Calculated properties

We ran r²SCAN with HSE06 band edges on a Mg_La center in La2O2Se (lanthanum oxyselenide) (space group No. 164) (growth conditions most conducive to defect formation) (remark: further charges may be stable) and found that its formation energy with Fermi level at valence band top (charge 0) is 2.74 eV and its formation energy with Fermi level at valence band top (charge -1) is 3.30 eV. When a Pm_Na center in Ruddlesden–Popper NaNdTiO4 (space group No. 129) (growth conditions most conducive to defect formation) is calculated with r²SCAN with HSE06 band edges (remark: further charges may be stable; The perfect crystal gains by a distortion that a defect or a carrier set off in another calculation, so it is probably unstable at 0 K, and these numbers are for the undistorted form), the formation energy with Fermi level at valence band top (charge +2) is -7.30 eV.